PET-OMat-S+D3(BJ) (machine-learned potential) run on BaMg2N2 (space group #164) finished: cell volume V = 78.54 Å³, number of atoms in the cell = 5
r2SCAN meta-GGA run on NaPmCr2O8 (space group #119) finished: cell volume V (24 atoms) = 332.4 Å³, volume per atom = 13.85 Å³
HSE06 hybrid DFT run on YMn3Al4O12 (space group Im-3) (remark: not the ground state) finished: cell volume V (Z = 2) = 366.3 Å³
r2SCAN meta-GGA run on Y3BC3 (space group Cmcm) finished: cell volume V = 424.5 Å³, number of formula units Z = 4
DFT-LDA run on AlB2N3 (space group #8) finished: cell volume V = 212.5 Å³, number of formula units Z = 4, volume per atom = 8.854 Å³
r2SCAN meta-GGA run on NaAcPo2 (space group #166) finished: cell volume V (hexagonal axes) = 473.0 Å³, number of formula units Z = 3, volume per atom = 39.42 Å³
vdW-DF3-opt2 run on Nb2S (space group P4/nmm) finished: cell volume V = 101.6 Å³, number of formula units Z = 2
PBE+U run on Sr4TiCr2O10 (space group #44) finished: cell volume V (34 atoms) = 429.4 Å³, volume per atom = 12.63 Å³
HISS run on SrCaZnBiAs (space group #36) finished: cell volume V (20 atoms) = 560.9 Å³
rev-vdW-DF2 run on HfPtS4 (space group P3m1) finished: cell volume V (6 atoms) = 125.1 Å³, volume per atom = 20.85 Å³
r2SCAN meta-GGA run on LaCuSn3 (space group #107) finished: cell volume V = 252.0 Å³, number of formula units Z = 2
r2SCAN+D3(BJ)-ATM run on LaP2O4I (space group #123) finished: cell volume V = 124.4 Å³, number of atoms in the cell = 8, volume per atom = 15.55 Å³